Simulation summary

r2SCAN+rVV10 run on CuSe2Br6 (P-1) finished: calculated band gap = 0.45 eV
PET-OMat-S (machine-learned potential) run on Cd3HgTe6Zn2 (P3m1) finished: elastic constant C44 = 13.28 GPa, Poisson's ratio (Hill average) = 0.319, longitudinal speed of sound in a polycrystal = 3.108 km/s, transverse speed of sound in a polycrystal = 1.603 km/s, elastic Debye temperature = 164.7 K